First-principles data

Calculations on BaAu4Sb4 (P42/n) with r²SCAN+rVV10 yield an unscreened plasma frequency of 3.21 eV, an rms Fermi velocity ⟨v_F²⟩^(1/2) of 5.58 ×10⁵ m/s, a ρ0λ product of 30.4 ×10⁻¹⁶ Ω m², a minimum plasma energy ħω_p of 1.99 eV, a maximum Drude plasma frequency of 4.79 eV and a best-axis ρλ of 14.2 ×10⁻¹⁶ Ω m². Calculations on Sr2SiSe2S2 (P2_1/m, #11) with r²SCAN+rVV10 shifted to the HSE06 gap yield a n∞ of 2.23, an ion-clamped dielectric constant of 4.96, a real part of the complex refractive index at 589 nm of 2.32, a static electronic birefringence of 0.013, a birefringence (λ = 589 nm) of 0.022 and an Abbe value of 19.